Computed values

As1 Ga2 In2 O10 Tl1 (P-1, triclinic)
functional: r2SCAN+rVV10
net magnetic moment: 0.00 μB per formula unit

I1 N1 Pa1 (R-3m, rhombohedral)
functional: vdW-DF-cx
net magnetic moment: 0.00 μB per formula unit

Fe7 Ga1 (I4/mmm, tetragonal)
functional: r2SCAN+rVV10
net magnetic moment: 17.69 μB per formula unit

As2 Ge1 Te2 (C2/m, monoclinic)
functional: r2SCAN+rVV10
net magnetic moment: 0.00 μB per formula unit

C2 Fe1 Y1 (Amm2, orthorhombic)
functional: r2SCAN meta-GGA
net magnetic moment: 0.00 μB per formula unit

Ba1 Co1 O6 Pb1 U1 (P4/nmm, tetragonal)
functional: PBEsol+SOC
remark: doubtful; another spin order may be lower
net magnetic moment: 2.84 μB per formula unit

Ga1 Si2 V1 (P-1, triclinic)
functional: r2SCAN meta-GGA
remark: the magnetic order is undecided
net magnetic moment: 0.03 μB per formula unit

Co1 Ru2 (C2/c, monoclinic)
functional: HSE06 hybrid DFT
remark: doubtful: the cell isn't fully relaxed; another spin order may be lower
net magnetic moment: 2.20 μB per formula unit

Al10 Tc2 Th1 (Cmcm, orthorhombic)
functional: r2SCAN meta-GGA
net magnetic moment: 0.00 μB per formula unit

stillwellite-type LaSiBO5 (P3_1, trigonal)
functional: r2SCAN meta-GGA
net magnetic moment: 0.00 μB per formula unit

Ag1 K4 S8 U3 (R-3m, rhombohedral)
functional: r2SCAN+rVV10
net magnetic moment: 7.00 μB per formula unit

Ba1 Gd2 O3 (P-3m1, trigonal)
functional: r2SCAN-L
remark: not the ground state
net magnetic moment: 13.65 μB per formula unit

Cs4CuGaTe4 (I-4)
functional: r2SCAN+rVV10
net magnetic moment: 0.00 μB per formula unit

RuCu2 (Fm-3m)
functional: DFT (PBEsol)
remark: another spin order may be lower
net magnetic moment: 1.80 μB per formula unit

Cs3Nb9Sb7 (Pmm2)
functional: r2SCAN+rVV10
remark: the magnetic order is undecided
net magnetic moment: 0.48 μB per formula unit

Co2 In1 Ni1 (Cmmm, orthorhombic)
functional: DFT (PBEsol)
remark: another spin order may be lower
net magnetic moment: 2.76 μB per formula unit

scheelite-type YVO4 (I4_1/a, tetragonal)
functional: B3LYP
net magnetic moment: 0.00 μB per formula unit

Ba1 P4 (P4_2/nmc, tetragonal)
functional: r2SCAN+rVV10
net magnetic moment: 0.00 μB per formula unit

Co1 Mn1 Ni3 Pd3 (P-4m2, tetragonal)
functional: r2SCAN meta-GGA
remark: another spin order may be lower
net magnetic moment: 9.39 μB per formula unit

Be1 Ca1 Ge1 (P-6m2, hexagonal)
functional: r2SCAN meta-GGA
net magnetic moment: 0.00 μB per formula unit

As1 Te3 Tl3 (P2_13, cubic)
functional: r2SCAN+rVV10
net magnetic moment: 0.00 μB per formula unit

Gd14Pb3P12 (R3)
functional: PBE+U
remark: another spin order may be lower
net magnetic moment: 104.66 μB per formula unit

Bi1 Ca4 Rh1 (C2/c, monoclinic)
functional: r2SCAN meta-GGA
net magnetic moment: 0.21 μB per formula unit

Ga2 Pt5 Zn1 (Cmmm, orthorhombic)
functional: r2SCAN meta-GGA
net magnetic moment: 0.00 μB per formula unit